DFT results

Crystal & Symmetry & Method & Remark & Result \\
\hline
KMgMnCl$_{5}$ & C2/c & r²SCAN+U+rVV10 & - & cell volume 827.2 Å³; number of atoms in the cell 32 \\
NaAlGe & P4/nmm & rVV10 & - & unit-cell volume (6 atoms) 130.7 Å³ \\
IrPt$_{3}$Si$_{4}$ & Pm & SevenNet-l3i5 (machine-learned potential) & - & volume of the unit cell 121.7 Å³; number of formula units Z 1 \\
Tl$_{2}$TiCl$_{6}$ & Fm$\bar{3}$m & r²SCAN & - & unit-cell volume 956.5 Å³; number of formula units Z 4 \\
BaPbHgO$_{2}$Cl$_{2}$ & Cm & GGA-PBEsol & - & cell volume 318.8 Å³; number of formula units Z 2; volume per atom 22.77 Å³ \\
Ag$_{2}$TiInO$_{4}$ & C2/m & HISS & not the ground state & cell volume V (Z = 2) 220.1 Å³ \\
CuZn10GaS12 & P31m & r²SCANh & - & unit cell volume (Z = 1) 469.0 Å³ \\
Ca2BeIrO6 & Pc & r²SCAN & - & unit cell volume (20 atoms) 229.8 Å³ \\
NiGe$_{2}$ & I4/mcm & HSE & - & cell volume V 170.8 Å³; number of formula units Z 4 \\
MnCoSi & P$\bar{6}$2m & r²SCAN & - & unit cell volume 108.0 Å³; number of formula units Z 3 \\
Nb$_{2}$TaMo$_{3}$ & Cmm2 & vdW-DF3-opt1 & - & conventional cell volume 198.0 Å³; number of formula units Z 2 \\
HfTi3 & P4/mmm & r²SCAN+SOC & - & cell volume 74.35 Å³; number of formula units Z 1 \\
MgGeO2 & Cmc21 & GGA-PBEsol & - & conventional cell volume (Z = 4) 189.3 Å³ \\
TaWCo$_{4}$ & P$\bar{3}$m1 & GGA-PBEsol & - & volume of the conventional unit cell 142.6 Å³; number of formula units Z 2 \\
YbMoO4Cl & P-1 & r²SCAN & - & unit cell volume (14 atoms) 236.7 Å³ \\
FePtNi$_{2}$ & Pmm2 & GGA-PBEsol & - & volume of the unit cell (4 atoms) 48.11 Å³ \\